First-principles data

Crystal & Space group & Theory & Formation energy [eV per atom] \\
\hline
Al$_{2}$Mg$_{2}$S$_{3}$Te$_{2}$ & P-3m1, No. 164 & rVV10 & -1.08 \\